1. cubic LiHgAs (F-43m): r²SCAN+rVV10 unit cell volume 248.9 Å³, number of formula units Z 4